DFT results

SnCs$_2$As$_2$O$_6$ in P-3m1, #164
functional: HSE06
computed smallest direct gap: 4.27 eV
computed electronic band gap E$_g$ with SOC included: 3.70 eV
computed E$_g$^dir (with SOC): 4.27 eV

hexagonal cuprous ferrite, (11-20)-oriented surface, CuFeO$_2$-terminated, with CuFeO$_2$ beneath
functional: r2SCAN+U
energy separation of unfilled surface states below the conduction-band bottom: 0.13 eV
directionally averaged tensile surface stress: 0.6 N/m

Ba0.5Sr0.5TiO3/LaScO3 on Ba0.5Sr0.5TiO3(001)
functional: a dielectric-dependent hybrid+SOC
valence-band offset (Ba$_{0.5}$Sr$_{0.5}$TiO$_3$ minus LaScO$_3$): 0.218 eV
computed band gap E$_g$ of Ba$_{0.5}$Sr$_{0.5}$TiO$_3$: 3.286 eV
computed band gap E$_g$ of LaScO$_3$: 6.211 eV

Sn$_2$In$_2$Rh$_3$ in R-3m, #166
functional: r²SCAN
average volume per atom: 18.4 Å³/atom